Compound & Symmetry & Functional & Result \\
\hline
Pd$_2$Cu$_5$Ag & I4/mmm, #139 & DFT-r2SCAN & interband ε2 (0.5 eV) 9.7; interband ε2 (0.75 eV) 6.9; interband ε2 (1 eV) 14; interband ε2 (1.25 eV) 27; interband ε2 (1.5 eV) 21; interband ε2 (2 eV) 14 \\
Pt$_4$Ag$_7$ & Cm, #8 & DFT-r2SCAN & formation energy 0.0 eV per atom \\